Computed values

r2SCAN meta-GGA predicts that Ti2Ir3Ga2 (space group R-3m, #166) has a V_zz at the Ti nucleus of 6.22 ×10²¹ V/m², an electric field gradient asymmetry η at the titanium nucleus of 0.00, an unsigned quadrupole coupling constant (QCC) of Ti of 37.1 MHz, a highest NQR transition frequency for Ti of 7.96 MHz, a V_zz at the Ga nucleus of -7.06 ×10²¹ V/m² and an electric field gradient asymmetry η at the gallium nucleus of 0.00.
r2SCAN meta-GGA predicts that Na3AgSn2O6 (space group C2/m) has a V_zz at the Ag nucleus of 6.00 ×10²¹ V/m², an electric field gradient asymmetry η at the silver nucleus of 0.07, a V_zz at the Sn nucleus of 1.85 ×10²¹ V/m² and an electric field gradient asymmetry η at the tin nucleus of 0.71.
r²SCAN+rVV10 gives BaAg2Bi2 (space group I4/mmm, #139) a V_zz at the Ba nucleus of 0.58 ×10²¹ V/m², an electric field gradient asymmetry η at the barium nucleus of 0.00, an unsigned quadrupole coupling constant (QCC) of Ba of 3.31 MHz, a highest NQR transition frequency for Ba of 1.66 MHz, a V_zz at the Ag nucleus of -1.14 ×10²¹ V/m² and an electric field gradient asymmetry η at the silver nucleus of 0.00.
r2SCAN meta-GGA gives TlNiIO6 (space group P312, #149) a V_zz at the Tl nucleus of -4.37 ×10²¹ V/m², an electric field gradient asymmetry η at the thallium nucleus of 0.00, a V_zz at the I nucleus of 1.85 ×10²¹ V/m², an electric field gradient asymmetry η at the iodine nucleus of 0.00, an unsigned quadrupole coupling constant (QCC) of I of 30.8 MHz and a highest NQR transition frequency for I of 9.23 MHz.
r²SCAN+rVV10 gives C16H28Cl2Pt (space group P-1, #2) a V_zz at the Cl nucleus of 22.9 ×10²¹ V/m², an electric field gradient asymmetry η at the chlorine nucleus of 0.05, an unsigned quadrupole coupling constant (QCC) of Cl of 45.2 MHz and a highest NQR transition frequency for Cl of 22.6 MHz.
r2SCAN meta-GGA gives Ru4Ga3Ge (space group Pmmm, #47) a V_zz at the Ge nucleus of -2.81 ×10²¹ V/m², an electric field gradient asymmetry η at the germanium nucleus of 0.06, an unsigned quadrupole coupling constant (QCC) of Ge of 13.3 MHz and a highest NQR transition frequency for Ge of 2.22 MHz.
r2SCAN meta-GGA predicts that Mg4B6O12Se (space group I-43m, #217) has a V_zz at the Mg nucleus of 0.24 ×10²¹ V/m², an electric field gradient asymmetry η at the magnesium nucleus of 0.00, an unsigned quadrupole coupling constant (QCC) of Mg of 1.16 MHz, a highest NQR transition frequency for Mg of 0.347 MHz, a V_zz at the B nucleus of -0.135 ×10²¹ V/m² and an electric field gradient asymmetry η at the boron nucleus of 0.00.
r2SCAN meta-GGA gives Ba6Rh2Pd (space group P-31m, #162) a V_zz at the Ba nucleus of -6.31 ×10²¹ V/m², an electric field gradient asymmetry η at the barium nucleus of 1, an unsigned quadrupole coupling constant (QCC) of Ba of 36.0 MHz, a highest NQR transition frequency for Ba of 20.8 MHz, a V_zz at the Rh nucleus of -1.59 ×10²¹ V/m² and an electric field gradient asymmetry η at the rhodium nucleus of 0.00.
r²SCAN+U predicts that BaSrY4Cu2O10 (space group Pmc2_1, #26) has a V_zz at the Ba nucleus of 12.8 ×10²¹ V/m², an electric field gradient asymmetry η at the barium nucleus of 0.04, an unsigned quadrupole coupling constant (QCC) of Ba of 72.9 MHz, a highest NQR transition frequency for Ba of 36.5 MHz, a V_zz at the Sr nucleus of 6.61 ×10²¹ V/m² and an electric field gradient asymmetry η at the strontium nucleus of 0.61.
r2SCAN meta-GGA gives AgCu2TeSe (space group P2_1/m, #11) a V_zz at the Ag nucleus of -0.41 ×10²¹ V/m², an electric field gradient asymmetry η at the silver nucleus of 0.01, a V_zz at the Te nucleus of -7.70 ×10²¹ V/m², an electric field gradient asymmetry η at the tellurium nucleus of 0.17, a V_zz at the Se nucleus of -14.1 ×10²¹ V/m² and an electric field gradient asymmetry η at the selenium nucleus of 0.46.
r2SCAN meta-GGA gives InGa12Al6 (space group R-3m, #166) a V_zz at the In nucleus of -9.73 ×10²¹ V/m², an electric field gradient asymmetry η at the indium nucleus of 0.00, an unsigned quadrupole coupling constant (QCC) of In of 182 MHz, a highest NQR transition frequency for In of 30.3 MHz, a V_zz at the Al nucleus of 0.66 ×10²¹ V/m² and an electric field gradient asymmetry η at the aluminum nucleus of 0.84.
r2SCAN meta-GGA gives SrCuPu2N4 (space group Cmcm) a V_zz at the Sr nucleus of -3.92 ×10²¹ V/m², an electric field gradient asymmetry η at the strontium nucleus of 0.14, an unsigned quadrupole coupling constant (QCC) of Sr of 28.9 MHz, a highest NQR transition frequency for Sr of 4.82 MHz, a V_zz at the Cu nucleus of -0.51 ×10²¹ V/m² and an electric field gradient asymmetry η at the copper nucleus of 0.38.
r²SCAN+rVV10 predicts that Na2Pb3S4 (space group C2/m) has a V_zz at the Na nucleus of -0.80 ×10²¹ V/m², an electric field gradient asymmetry η at the sodium nucleus of 0.17, an unsigned quadrupole coupling constant (QCC) of Na of 2.02 MHz and a highest NQR transition frequency for Na of 1.01 MHz.
r2SCAN meta-GGA predicts that Ti8Si2Sb (space group C2/m, #12) has a V_zz at the Si nucleus of 1.50 ×10²¹ V/m², an electric field gradient asymmetry η at the silicon nucleus of 0.76, a V_zz at the Sb nucleus of 8.30 ×10²¹ V/m², an electric field gradient asymmetry η at the antimony nucleus of 0.80, an unsigned quadrupole coupling constant (QCC) of Sb of 109 MHz and a highest NQR transition frequency for Sb of 29.8 MHz.
r2SCAN meta-GGA predicts that Sc2MnPd5 (space group Pbam, #55) has a V_zz at the Sc nucleus of -0.59 ×10²¹ V/m², an electric field gradient asymmetry η at the scandium nucleus of 0.48, an unsigned quadrupole coupling constant (QCC) of Sc of 3.14 MHz, a highest NQR transition frequency for Sc of 0.656 MHz, a V_zz at the Mn nucleus of 2.90 ×10²¹ V/m² and an electric field gradient asymmetry η at the manganese nucleus of 0.46.
r2SCAN meta-GGA gives Ba4MgAg3 (space group Pmm2, #25) a V_zz at the Mg nucleus of 0.87 ×10²¹ V/m², an electric field gradient asymmetry η at the magnesium nucleus of 0.43, an unsigned quadrupole coupling constant (QCC) of Mg of 4.17 MHz and a highest NQR transition frequency for Mg of 1.21 MHz.
r²SCAN+rVV10 gives Tl6MoBr12 (space group P-1, #2) a V_zz at the Mo nucleus of 6.52 ×10²¹ V/m², an electric field gradient asymmetry η at the molybdenum nucleus of 0.61, an unsigned quadrupole coupling constant (QCC) of Mo of 3.47 MHz and a highest NQR transition frequency for Mo of 0.978 MHz.
r2SCAN meta-GGA gives HfAl2Si (space group Cmcm, #63) a V_zz at the Hf nucleus of -11.9 ×10²¹ V/m², an electric field gradient asymmetry η at the hafnium nucleus of 0.93, an unsigned quadrupole coupling constant (QCC) of Hf of 968 MHz, a highest NQR transition frequency for Hf of 188 MHz, a V_zz at the Al nucleus of 0.32 ×10²¹ V/m² and an electric field gradient asymmetry η at the aluminum nucleus of 0.63.
r2SCAN meta-GGA gives LaNiPtAl2 (space group P4/nmm, #129) a V_zz at the La nucleus of 5.37 ×10²¹ V/m², an electric field gradient asymmetry η at the lanthanum nucleus of 0.00, an unsigned quadrupole coupling constant (QCC) of La of 26.7 MHz, a highest NQR transition frequency for La of 5.73 MHz, a V_zz at the Ni nucleus of 3.72 ×10²¹ V/m² and an electric field gradient asymmetry η at the nickel nucleus of 0.00.
r2SCAN meta-GGA gives LiCu3Br4 (space group I-42m, #121) a V_zz at the Li nucleus of 0.00 ×10²¹ V/m², a V_zz at the Br nucleus of -9.66 ×10²¹ V/m², an electric field gradient asymmetry η at the bromine nucleus of 0.04, an unsigned quadrupole coupling constant (QCC) of Br of 72.1 MHz and a highest NQR transition frequency for Br of 36.0 MHz.
r²SCAN+rVV10 gives LaCmO2Br2 (space group P4mm, #99) a V_zz at the La nucleus of 8.29 ×10²¹ V/m², an electric field gradient asymmetry η at the lanthanum nucleus of 0.00, an unsigned quadrupole coupling constant (QCC) of La of 41.3 MHz, a highest NQR transition frequency for La of 8.85 MHz, a V_zz at the O nucleus of -1.08 ×10²¹ V/m² and an electric field gradient asymmetry η at the oxygen nucleus of 0.85.
r2SCAN meta-GGA gives Ag2Zn4Al5 (space group Pbam) a V_zz at the Ag nucleus of -2.89 ×10²¹ V/m² and an electric field gradient asymmetry η at the silver nucleus of 0.11.
r²SCAN+rVV10 predicts that YBi3Se6 (space group P2_1/m, #11) has a V_zz at the Y nucleus of -1.41 ×10²¹ V/m² and an electric field gradient asymmetry η at the yttrium nucleus of 0.87.
r2SCAN meta-GGA predicts that Li2HfZrO2N2 (space group P4/mmm, #123) has a V_zz at the Li nucleus of -0.115 ×10²¹ V/m², an electric field gradient asymmetry η at the lithium nucleus of 0.00, an unsigned quadrupole coupling constant (QCC) of Li of 0.111 MHz, a highest NQR transition frequency for Li of 0.056 MHz, a V_zz at the Hf nucleus of -8.62 ×10²¹ V/m² and an electric field gradient asymmetry η at the hafnium nucleus of 0.00.